Computed values

When tetragonal N3Nd3OSr (P4/mmm) (temperature: 600, doping: 20) is calculated with r2SCAN (remark: 4f levels left out), the dual-sign Seebeck coefficient at 600 K is 0 μV/K and the thermoelectric power factor (PF) along the most favorable axis divided by that of an untextured polycrystal, for holes is 1.30.